First-principles data

monoclinic potassium neodymium tetraphosphate (KNdP4O12) in P21, (100) surface plane by r²SCAN -> surface energy 1.0 J/m²